Calculated properties

Sr2(CN2)Cl2 in C2/m, no. 12, vacant Cl site by r²SCAN with HSE06 band edges → zero phonon line (hole capture at charge 0) 3.68 eV, relaxation energy (hole capture at charge 0) 1.04 eV, mean phonon energy (hole capture at charge 0) 28 meV, lower bound on the Huang Rhys factor (hole capture at charge 0) 37.6, classical barrier to nonradiative capture (hole capture at charge 0) 1.68 eV, emission peak if radiative (hole capture at charge 0) 2.65 eV
ScCo3Al2 in P-3m1, no. 164 by r²SCAN → elastic constant (C11) 275 GPa, elastic constant (C12) 71.7 GPa, elastic constant (C13) 57.1 GPa, elastic constant (C33) 280 GPa, elastic constant (C44) 86.6 GPa, elastic constant (C14) 20.4 GPa
Dy on BeTe(110) by r²SCAN with HSE06 band edges (remark: this method failed a lab check: a barrier's change between two contacts on one III–V crystal; this method failed a lab check: a barrier's change between two nitrides or other such compounds on Si or Ge; 4f levels left out) → electron barrier 0.36 eV, hole barrier 2.04 eV
CdBe2Te3 in Cc, no. 9 by HSE06 → volume 26 Å³/atom
Na4CdU3N8 in R-3m, no. 166, vacant U site, in equilibrium with the phases into which the crystal would decompose by r²SCAN with HSE06 band edges → formation energy with Fermi level at valence band top (charge +2) 1.44 eV, formation energy with Fermi level at valence band top (charge 0) 3.52 eV, formation energy with Fermi level at valence band top (charge -2) 6.75 eV, formation energy with Fermi level at valence band top (charge -6) 13.89 eV
In6N2P3Sb in Pm, no. 6, Si substituting for P (site 2 of 3), 1 in 6 by v2-sregTM → density of states within about 0.4 eV of the Fermi level 0.192 states/eV per atom
Cd2AsCl in Pmma, no. 51 by r²SCAN+rVV10 → energy above hull 43 meV/atom, cohesive energy 2.35 eV/atom, density 4.87 g/cm³
LaTiSn3 in P63/mmc by r²SCAN → interband ε2 (0.5 eV) 32, interband ε2 (0.75 eV) 41, interband ε2 (1 eV) 31, interband ε2 (1.25 eV) 28, interband ε2 (1.5 eV) 23, interband ε2 (2 eV) 31
Na2PbInCl5 in Cmc2_1, no. 36 by r²SCAN+rVV10 → nearest neighbours (Na–Cl) 2.67 Å, nearest neighbours (Pb–Cl) 2.82 Å, nearest neighbours (In–Cl) 2.86 Å
γ-Cu2V2O7, at 600 K by r²SCAN → lattice thermal conductivity (a) 2.1 W/(m K), lattice thermal conductivity (b) 1.5 W/(m K), lattice thermal conductivity (c) 1.7 W/(m K)
amorphous titanium aluminum oxide (Al/(Ti+Al) = 0.17) by r²SCAN+rVV10 (remark: a learned potential made the glass) → Cahill-Pohl minimum thermal conductivity at 300 K 1.3 W/(m K), Cahill-Pohl minimum thermal conductivity at high temperature 1.6 W/(m K), longitudinal speed of sound 6.90 km/s, transverse speed of sound 3.68 km/s
a-AlHfSiZrOx (Al:Hf:Si:Zr = 61:18:14:7) by r²SCAN+rVV10 (remark: a learned potential made the glass; this method failed its lab check; its conductivities tend to be low) → Allen-Feldman thermal conductivity at 300 K 1.05 W/(m K), thermal diffusivity at 300 K 0.428 mm²/s
LiPuF6 in R-3, no. 148 by r²SCAN → electron density of states mass 46 m_e, effective density of conduction states at 300 K 7.9e+21 per cm³, distance to the next conduction band of its spin 0.67 eV, distance to the conduction bottom of the other spin 0.33 eV, hole mass 46 m_e, hole density of states mass 27 m_e
La2O3 in P-3m1, Cr migration by the interstitial mechanism, hexagonal, charge +3, unpaired electrons: 3 by r²SCAN (remark: The lowest form's or the saddle's largest moves, in the smaller cell and then in HSE06, add up to over 0.8 Å, so HSE06's value is less sure) → migration barrier (within the (0 0 1) plane) 1.44 eV, upper bound on the migration barrier (in all three dimensions) 2.62 eV
PbTiO3–CaZrO3 heterointerface (substrate: CaZrO3(001)) by a dielectric-dependent hybrid with spin–orbit coupling → hole barrier from the first layer into the second 1.537 eV, theoretical first layer's gap 2.338 eV, theoretical second layer's gap 6.155 eV
Nb6IrSi in Pm-3, no. 200, (100) surface by r²SCAN → surface energy 2.4 J/m2
TiNb3Sn2C2 in P3m1, (10-10) surface by r²SCAN → surface energy 1.7 J/m2
DyAgHg in P6_3/mmc, no. 194, no spin by r²SCAN → volume 22 Å³/atom
PtAg in Pmmn, no. 59 by LDA → density of states within about 0.4 eV of the Fermi level 0.488 states/eV per atom
Rb4Co2S5 in P-1, no. 2 by r²SCAN+rVV10 → mean Bader basin volume (Rb) 27.8 Å³, mean Bader basin volume (Co) 12.0 Å³, mean Bader basin volume (S) 33.3 Å³
ZnIr2S4 in Fd-3m, no. 227, electron carriers by HSE06 with spin–orbit coupling → Seebeck coefficient at 600 K (doping 1e+18 per cm³) -677 μV/K, Seebeck coefficient at 600 K (doping 1e+19 per cm³) -479 μV/K, Seebeck coefficient at 600 K (doping 1e+20 per cm³) -288 μV/K, Seebeck coefficient at 600 K (doping 1e+21 per cm³) -130 μV/K
Ta2Ru in I4/mmm, no. 139 by r²SCAN → net moment 0.1 μB/atom
NiTc2O8 in P-3m1 by r²SCAN+U+rVV10 → energy above hull 0.0 meV/atom, density 3.88 g/cm³
CsPrS2 in R-3m, no. 166, P substituting for S by r²SCAN+rVV10 with HSE06 band edges (remark: further charges may be stable; 4f levels left out) → transition level above valence band (+3/0) 0.87 eV, transition level below conduction band (+3/0) 2.14 eV, transition level above valence band (0/-1) 1.40 eV, transition level below conduction band (0/-1) 1.60 eV